Simulation summary

Formula	Functional	Remark	Result
CaMoO4(001)–Fe(110) interface	r²SCAN+rVV10	this method failed a lab check: a work of adhesion's change between two substrates	interfacial work of separation 1.38 J/m²; effective work of adhesion min(W_sep, 2γ_metal) 1.38 J/m²; contact angle 121 °
Fm-3m CeO2(110) on Fm-3m Mg2Sn(110)	r²SCAN+rVV10	-	interfacial work of separation 1.77 J/m²; smallest cross-interface atomic separation 1.96 Å; dipole-induced potential shift at the interface -0.72 eV